Computed values

Task: estimate the LAK result for orthorhombic HfWTi2O8 [Cmmm] (remark: another spin order may be lower).
Answer: magnetic moment 2.00 μB/formula unit

Task: estimate the PBE+U result for hexagonal BaV6O11 [P6_3/mmc].
Answer: magnetic moment 10.00 μB/formula unit

Task: estimate the HSE06 hybrid DFT result for rhombohedral Y3Co7Pd2 [R-3m] (remark: another spin order may be lower).
Answer: total magnetic moment 12.29 μB per formula unit

Q: What does r²SCAN+rVV10 give for NaSbSe2 [C2/c]?
A: The magnetic moment is 0.00 μB per formula unit.

Q: What does WC give for Mo2Ag3Co3 [Amm2]?
A: The net magnetic moment is 0.27 μB per formula unit.

Task: estimate the GGA-PBE result for rhombohedral Ba3La4Bi6 [R3].
Answer: total spin moment 0.00 μB per formula unit

Task: estimate the DFT-LDA result for U2Rh2Sn [P4/mbm] (remark: other calculations of this phase find no net moment).
Answer: total magnetic moment per formula unit 2.01 μB

Task: estimate the r2SCAN meta-GGA result for tetragonal Ag5Mn2Sb [I4mm].
Answer: net magnetic moment 0.00 μB per formula unit